DFT results

According to r²SCAN with spin–orbit coupling, p-type conduction in BiAlTeO6 in P-31c has a highest power factor over relaxation time (600 K) of 35 ×10¹⁰ W/(m K² s) and a highest power factor over relaxation time (900 K) of 53 ×10¹⁰ W/(m K² s).
According to r²SCAN+rVV10, LiTlZn2Br6 in C2/c has an energy above hull of 60 meV/atom, a cohesive energy of 2.71 eV/atom, a density of 4.47 g/cm³ and a formation energy with spin-orbit coupling of -1.072 eV/atom.
According to DFT-PBEsol, NaCdI3 in R-3 (-2% biaxial strain in the (0001) plane) has a mean electron mass of 0.25 m_e.
At the PET-OMAD-S (machine-learned potential) level, KSrSb in P63/mmc (remark: without LO-TO splitting) shows a top optical phonon of 144 cm-1.
At the DFT (r2SCAN) level, barium zinc fluoride in Cmc21 shows a density of 5.21 g/cm³, an energy above competing phases of 2 meV/atom and a cohesive energy of 4.58 eV/atom.
At the DFT (r2SCAN) level, BaLaCu10 in Pmmm shows a plasma frequency of 4.23 eV, a rms Fermi velocity of 4.80 ×10⁵ m/s, a resistivity times mean free path of 14.7 ×10⁻¹⁶ Ω m², a lowest plasma frequency of 3.39 eV, a highest plasma frequency of 5.44 eV and a resistivity times mean free path along best axis of 9.85 ×10⁻¹⁶ Ω m².
At the hybrid DFT (HSE06) level, Y3Pt4As4 in Immm (remark: doubtful: it includes the strain energy of another functional's geometry) shows an energy of formation of -1.2 eV/atom.
At the r²SCAN+rVV10 level, the interface between Cu (001) and GeO2 (110) (rutile type) shows a spacing of 1.67 Å.
At the DFT (r2SCAN) level, ZrTaCo4 in F-43m (remark: metallic, and in good metals electrons carry most of the heat) shows a bulk over shear modulus of 2.48, a longitudinal sound speed of 5.39 km/s, a transverse sound speed of 2.76 km/s, a mean sound speed of 3.09 km/s, a Debye temperature of 388 K and a minimum lattice thermal conductivity of 1.1 W/(m K).
At the DFT (r2SCAN) level, Ni3Sn-type Sc3In shows a field gradient Vzz (Sc) of -0.79 ×10²¹ V/m², a field gradient's asymmetry (Sc) of 0.65, a quadrupole coupling size (Sc) of 4.20 MHz, a highest NQR line (Sc) of 0.861 MHz, a field gradient Vzz (In) of 0.68 ×10²¹ V/m² and a field gradient's asymmetry (In) of 0.00.
At the DFT (r2SCAN) level, Nb5Bi4 in I4/m shows an absorption of a small sphere in water (400 to 700 nm) of 12 μm²/μm³ and an absorption of a small sphere in water (700 to 1350 nm) of 4.4 μm²/μm³.
At the DFT (r2SCAN) level, a neutral Ba vacancy (14-fold site) in Ba6PdN in C2/m (32-atom cell) shows a density of states within about 0.4 eV of the Fermi level of 0.954 states/eV per atom.
According to DFT (r2SCAN), W2Mn3Co in R-3m has an elastic constant (C11) of 368 GPa, an elastic constant (C12) of 86.9 GPa, an elastic constant (C13) of 118 GPa, an elastic constant (C33) of 460 GPa, an elastic constant (C44) of 142 GPa and an elastic constant (C14) of 14.1 GPa.
At the DFT (r2SCAN) level, the (111) surface of Cu2HfIn in Fm-3m (ending in Cu over Hf) shows a work function of 5.0 eV.
According to DFT (r2SCAN), Pd7InTe2 in I4/mmm has a volume of 18 Å³/atom.
According to r²SCAN with HSE06's shift, glassy S-In-Ge (10 at.% In and 5 at.% Ge, balance S) (remark: a learned potential made the glass) has a refractive index at 1550 nm of 2.184.
According to DFT (r2SCAN), Ba2MgIn4Sn3 in P-4m2 has a states at Fermi level with spin-orbit coupling of 0.36 per eV per atom.
At the r²SCAN with HSE06 band edges level, a Ce dopant on a Zn site in Mg2ZnO3 in Cmc21 (remark: further charges may be stable) shows a zero phonon line (hole capture at charge +1) of 2.15 eV, a relaxation energy (hole capture at charge +1) of 0.80 eV, a mean phonon energy (hole capture at charge +1) of 62 meV, a lower bound on the Huang Rhys factor (hole capture at charge +1) of 12.8, a classical barrier to nonradiative capture (hole capture at charge +1) of 0.57 eV and an emission peak if radiative (hole capture at charge +1) of 1.35 eV.
At the DFT (r2SCAN) level, La3Pt3Zn in Cmcm shows a nearest neighbours (Pt–Zn) of 2.63 Å and a nearest neighbours (La–Pt) of 2.98 Å.
At the r²SCAN with HSE06 band edges level, Sb on Sn's site in Sn2O(SO4) in P-421c (site 8e at 0.01 0.16 0.13) (remark: further charges may be stable) shows a transition level above valence band (+1/-1) of 3.07 eV and a transition level below conduction band (+1/-1) of 1.52 eV.
According to hybrid DFT (HSE06), 10H-silicon carbide in P3m1 (-1% uniaxial strain along [0001]) has a calculated smallest direct gap of 4.156 eV. In experiments on unstrained SiC (cubic, F-43m), the smallest direct gap is 6.0 eV (300 K).
At the r²SCAN+U level, Cu9O2(PO4)4(OH)2 in P-1 shows a field gradient Vzz (H) of 2.97 ×10²¹ V/m², a field gradient's asymmetry (H) of 0.05, a quadrupole coupling size (H) of 0.206 MHz and a highest NQR line (H) of 0.157 MHz.
At the DFT (r2SCAN) level, SrIrGe2Si in I4mm shows a permittivity at 633 nm (ε1) of -10 and a permittivity at 633 nm (ε2) of 16.
According to r²SCAN+U, Li3Mg2Ni2RuO8 in Cmm2 has a net moment of 0.0 μB/atom.
According to DFT (r2SCAN), CsC3ON3 in P21/c has a bulk over shear modulus of 1.94, a longitudinal sound speed of 2.67 km/s, a transverse sound speed of 1.48 km/s, a mean sound speed of 1.64 km/s, a Debye temperature of 187 K and a minimum lattice thermal conductivity of 0.46 W/(m K).
According to r²SCAN+rVV10, Fr2NaLaBr6 in Fm-3m has an electrons per atom (filled shells, La 5d) of 1.7, an electrons per atom (filled shells, La 4f) of 0.2, a band centre from the valence band top (filled shells, La 4f) of -0.59 eV, an electrons per atom (filled shells, Br 4p) of 5.6 and a band centre from the valence band top (filled shells, Br 4p) of -0.93 eV.
According to DFT (LDA), ScNbP2 in R-3m (on the lattice of ScZrP2) has a density of states within about 0.2 eV of the Fermi level of 0.452 states/eV per atom and a mean Fermi velocity of 4.249 10⁵ m/s.
According to DFT-PBEsol, CrRhNi2 in I-4m2 has a lattice constant a of 3.575 Å, a lattice constant c of 7.202 Å, a density of 9.823 g/cm³ and a mean distance to the nearest neighbour of 2.528 Å.
According to DFT (r2SCAN), PbCu2(TeO3)2Cl2 in P21 has an electron mass (along c) of 5.7 m_e, an electron mass (normal to the bc plane) of 10 m_e and an electron mass (along b) of 10 m_e.
According to DFT (r2SCAN), Gd3OsO7 in Amm2 has a mean Bader basin volume (Gd) of 14.4 Å³, a mean Bader basin volume (Os) of 10.7 Å³ and a mean Bader basin volume (O) of 13.2 Å³.
At the r²SCAN+rVV10 level, Cs4Th2(P2S6)3 in P-1 shows a distance to the next valence band of 0.03 eV.
At the r²SCAN+rVV10 level, germanium ditelluride in I-42d shows a nearest neighbours (Ge–Te) of 2.60 Å.